Calculated properties

BaThS5 in Pmmm
functional: r2SCAN
density: 5.02 g/cm³
cohesive energy: 4.86 eV/atom
states at Fermi level: 0.091 per eV per atom

NbCo3B4 in P63/m
functional: PBE
density: 7.35 g/cm³
cohesive energy: 6.29 eV/atom
states at Fermi level: 0.90 per eV per atom

Na2ZrF6 in Pmn21
functional: r2SCAN
density: 3.58 g/cm³
energy above competing phases: 14 meV/atom
cohesive energy: 5.09 eV/atom

PuMo2O7 in Cmc21
functional: r2SCAN
density: 7.12 g/cm³
energy above competing phases: 87 meV/atom
cohesive energy: 5.90 eV/atom
states at Fermi level: 0.31 per eV per atom

manganese sulfate in Imma
functional: r2SCAN
density: 3.04 g/cm³
cohesive energy: 4.62 eV/atom
measured: MnSO4 (α, Cmcm): density 3.47 g/cm³ (X-ray density, from lattice constants)

Y2CS in R-3m
functional: r2SCAN
density: 4.83 g/cm³
energy above competing phases: -44 meV/atom
cohesive energy: 6.24 eV/atom

SnGeSeS in R3m
functional: r²SCAN+rVV10
density: 5.24 g/cm³
cohesive energy: 3.63 eV/atom

Y3Pt4Ga4 in Immm
functional: PBE
density: 10.35 g/cm³
energy above competing phases: -6 meV/atom
cohesive energy: 5.14 eV/atom
states at Fermi level: 0.58 per eV per atom

anti-K2NiF4-type Ca4P2O
functional: r2SCAN
density: 2.61 g/cm³
energy above competing phases: -34 meV/atom
cohesive energy: 4.47 eV/atom

Sr2(O2)F2 in C2/m
functional: r2SCAN
density: 4.51 g/cm³
energy above competing phases: 28 meV/atom
cohesive energy: 4.98 eV/atom

Mn2HF3 in Amm2
functional: r²SCAN+U
density: 3.76 g/cm³
energy above competing phases: 28 meV/atom

Mn2FeO4 in I41/amd
functional: r2SCAN
density: 5.08 g/cm³
cohesive energy: 5.15 eV/atom
states at Fermi level: 0.455 per eV per atom

YScTe2 in P-3m1
functional: r²SCAN+rVV10
density: 5.91 g/cm³
energy above competing phases: 13 meV/atom
cohesive energy: 4.85 eV/atom
states at Fermi level: 0.64 per eV per atom

IrZn2In in Cmcm
functional: r2SCAN
density: 10.32 g/cm³
energy above competing phases: 75 meV/atom
cohesive energy: 3.31 eV/atom
states at Fermi level: 0.33 per eV per atom

HfZr2CN2 in P-3m1
functional: PBEsol
density: 9.240 g/cm³
mean distance to the nearest neighbour: 2.262 Å
lattice constant a: 3.241 Å
lattice constant c: 7.921 Å
mean distance from the Zr site to its 6 nearest neighbours: 2.315 Å

K2UZrO6 in Fm-3m
functional: PBEsol
density: 5.74 g/cm³